Formula  Space group  Functional  Energy margin of the class assignment at the G0W0 level [eV]
Bi4SeS2  R-3m  G0W0 from HSE06 with spin-orbit coupling  0.25